First-principles data

Calculations on CsPo (F-43m) with DFT-PBEsol yield a unit cell volume (Z = 4) of 655.9 Å³.

With DFT-r2SCAN, we obtain for CsH (R3m, No. 160) a unit cell volume (hexagonal axes, Z = 6) of 384.3 Å³ and a volume per atom of 32.03 Å³.